Crystal	Symmetry	Theory	Result
C4H7N5O	P-1	r2SCAN+rVV10	elastic constant (C24) -8.3 GPa; elastic constant (C25) 5.9 GPa; elastic constant (C26) -14.6 GPa; elastic constant (C34) -2.6 GPa; elastic constant (C35) -9.4 GPa; elastic constant (C36) -2.2 GPa
TaNbB	Cmcm	r2SCAN	elastic constant (C11) 405 GPa; elastic constant (C12) 145 GPa; elastic constant (C13) 167 GPa; elastic constant (C22) 406 GPa; elastic constant (C23) 136 GPa; elastic constant (C33) 438 GPa
BaAu2SnTe4	I222	r2SCAN+rVV10	elastic constant (C44) 8.2 GPa; elastic constant (C55) 12.2 GPa; elastic constant (C66) 16.7 GPa
C2H2Cl2Cu2N3	Pnna	r2SCAN+rVV10	elastic constant (C44) 8.8 GPa; elastic constant (C55) 5.8 GPa; elastic constant (C66) 1.9 GPa
Y3CoAl3	C2/m	r2SCAN	elastic constant (C11) 126 GPa; elastic constant (C12) 49.7 GPa; elastic constant (C13) 34.4 GPa; elastic constant (C22) 80.9 GPa; elastic constant (C23) 57.9 GPa; elastic constant (C33) 134 GPa
Ta6Mo2Rh	C2/m	r2SCAN	elastic constant (C46) 10.7 GPa
Ti2NiP2	P6_3/mmc	r2SCAN	elastic constant (C11) 308 GPa; elastic constant (C12) 154 GPa; elastic constant (C13) 109 GPa; elastic constant (C33) 192 GPa; elastic constant (C44) 98.8 GPa
K2SnS3	P-1	r2SCAN+rVV10	elastic constant (C45) -0.9 GPa; elastic constant (C46) -1.3 GPa; elastic constant (C56) -0.4 GPa